Simulation summary

Co$_{2}$Ni$_{2}$O$_{5}$ in C2/m was studied in r2SCAN+U, where its density equals 5.85 g/cm3 and its ΔE vs. competing phases equals 86 meV per atom. Within the Bethe-Salpeter equation (on r2SCAN's bands, from G0W0's gap), potassium disilicate in P6$_{3}$ (gap: G0W0) is found to have a calculated first bright exciton energy (based on the G0W0 gap) of 6.57 eV. Within DFT-PBEsol, SnPdAuIn in P3m1 is found to have a formation energy per atom of -0.37 eV/atom. Au$_{2}$Ti in I4/mmm was studied in DFT-PBE, where its magnetic moment equals 0.00 μB per atom. Within DFT-PBEsol, ScZrN$_{2}$ in P4/mmm is found to have a calculated band gap E$_{g}$ of 0.00 eV. Within DFT-r2SCAN, CsCl-type TlCa in Pm$\bar{3}$m is found to have a density of 7.08 g/cm3, a cohesive energy per atom of 2.61 eV/atom and a DOS(E$_{F}$) of 0.45 per eV per atom. CsSbB$_{6}$O$_{12}$ in R3 was studied in r2SCAN+rVV10, where its formation energy per atom equals -2.40 eV/atom. Within DFT-PBEsol, Bi$_{3}$La in Pm$\bar{3}$m is found to have a magnetic moment of 0.00 μB per atom. Zr$_{2}$P$_{3}$Se in P4mm was studied in r2SCAN+rVV10, where its magnetic moment equals 0.00 μB per atom. Within r2SCAN+rVV10, LiCu3HfS4 in P-43m is found to have a magnetic moment of 0.00 μB per atom. Within DFT-PBE, F6 Mo1 Rb2 V1 in Fm-3m is found to have a magnetic moment of 0.10 μB per atom. Within DFT-r2SCAN, CoVAs$_{2}$ in P$\bar{3}$m1 is found to have a magnetic moment of 0.00 μB per atom. HfCo$_{2}$Si$_{2}$ in I4/mmm was studied in PET-OMAD-S (machine-learned potential), where its bulk elastic modulus equals 189 GPa. ZrHf$_{3}$N$_{4}$ in Pm$\bar{3}$m was studied in linear response in PBEsol, where its electron-phonon coupling strength equals 0.68. InBa$_{2}$ in Pnma was studied in DFT-r2SCAN (remark: the magnetic order is undecided), where its magnetic moment equals 0.17 μB per atom. The Pt$_{Sc}^{0}$ defect in half-Heusler PtScSb (24-atom cell, chemical potentials of the pure elements) was studied in revPBE (remark: doubtful: it includes the strain energy of another functional's geometry), where its defect formation energy equals 4.16 eV.